Calculated properties

Calculations on C19H14O2S3 (P-1) with r²SCAN+rVV10 yield a calculated band gap of 2.11 eV.

In the lab, CrTa3S6 (P6322) shows a band gap of 0 eV (metallic, no gap). Calculations on CrTa$_{3}$S$_{6}$ (P6$_{3}$22) with HSE06 yield a calculated band gap of 0.00 eV.

Calculations on LaPdSi (P-6m2) (+2.4% uniaxial strain along [1-100]) with HISS+SOC yield a calculated band gap of 0.00 eV.

With HSE06, we obtain for Pd6BiSb (P4/mmm) a calculated band gap of 0.00 eV.

With HSE06, we obtain for a randomly mixed alloy of CdSe$_{1-x}$Te$_{x}$ (x = 0.1) (P6$_{3}$mc) a calculated band gap of 1.53 eV.

With HSE06, we obtain for BeZnSiGeAs$_{4}$ (C2) (ordered C2 structure) a calculated band gap of 1.46 eV.

Calculations on TaVSbTe$_{6}$ (P1) with r²SCAN+rVV10 yield a calculated band gap of 0.00 eV.

With r²SCAN+rVV10, we obtain for NiFeAl$_{2}$S$_{5}$ (R3m) a calculated band gap of 0.34 eV.

Calculations on ordered CoSe$_{0.5}$S$_{1.5}$ (P$\bar{3}$m1) with HSE06 yield a calculated band gap of 0.00 eV.

When unstrained CdS (wurtzite, P63mc) is measured, the band gap is 2.5 eV. With B3PW91, we obtain for wurtzite CdS (P63mc) (+2% uniaxial strain along [0001], other dimensions held) a calculated band gap of 2.42 eV.

With r²SCAN+rVV10, we obtain for KZnCrTe$_{3}$ (P2$_{1}$/m) a calculated band gap of 0.60 eV.

Calculations on PdAuS$_{2}$ (R$\bar{3}$m) with r²SCAN yield a calculated band gap of 0.00 eV.

Calculations on Ca$_{3}$MgO$_{4}$ (Cmmm) with r²SCAN0 yield a calculated band gap of 6.73 eV.

With r²SCAN+rVV10, we obtain for Si3BP5 (P-3m1) a calculated band gap of 0.00 eV.

With HSE06, we obtain for KAlVF6 (Imma) a calculated band gap of 3.53 eV.

With HSE06, we obtain for Na$_{2}$AuNpO$_{6}$ (C2/m) a calculated band gap of 2.05 eV.

With LDA (VWN), we obtain for Ag$_{5}$Sn (R32) a calculated band gap of 0.00 eV.

Calculations on CaLaFe$_{2}$O$_{6}$ (P2$_{1}$/m) with HSE06 yield a calculated band gap of 0.13 eV.

Calculations on Ga$_{2}$Si$_{2}$S$_{5}$O (Cm) with HSE06 yield a calculated band gap of 2.03 eV.

With r²SCAN+rVV10, we obtain for Ba$_{3}$Zn$_{2}$Sb$_{4}$ (C2/m) a calculated band gap of 0.00 eV.

In experiments on MoO3 (Pnma), the band gap is 2.9 eV (direct). With HSE06, we obtain for MoO3 (P212121) a calculated band gap of 3.58 eV.

With r²SCAN, we obtain for Ca$_{2}$Co$_{2}$BSi (Immm) ((100) biaxial strain, ε = -3%) a calculated band gap of 0.00 eV.

With HSE06, we obtain for FrMoF$_{6}$ (Immm) a calculated band gap of 2.26 eV.

Calculations on ordered NaSi$_{0.75}$Ge$_{0.25}$ (Pmm2) ((010) biaxial strain, ε = -1%) with LDA yield a calculated band gap of 0.00 eV.

Calculations on SrGaF$_{5}$ (C2/c) with HSE06 yield a calculated band gap of 8.35 eV.

With HSE06, we obtain for Cs$_{2}$Cd$_{2}$SSe$_{2}$ (C2/m) ((100) biaxial strain, ε = -1%) a calculated band gap of 2.33 eV.

In the lab, SrAg2SiS4 (tetragonal, I-42m) shows a band gap of 2.08 eV. Calculations on SrAg$_{2}$SiS$_{4}$ (I222) with HSE06 yield a calculated band gap of 1.72 eV.

With M05-2X, we obtain for Ga$_{7}$AlAs$_{2}$Sb$_{6}$ (Pm) a calculated band gap of 2.65 eV.

Calculations on VSn$_{4}$Te$_{10}$ (P$\bar{3}$m1) (ε = -3% along [11$\bar{2}$0], all other strain components zero) with HSE06+D3(BJ) yield a calculated band gap of 0.00 eV.

With WC, we obtain for In4As3Sb (Amm2) a calculated band gap of 0.00 eV.

In experiments on ZnSe (F-43m), the band gap is 2.6 eV (0 K). Calculations on zinc selenide (ZnSe) (R3m) with HSE06 yield a calculated band gap of 2.44 eV.

Calculations on a (11$\bar{2}$0) slab of Ti$_{2}$CSb (R$\bar{3}$m) (8.0 Å thick film) with HSE06 yield a calculated band gap of 0.00 eV.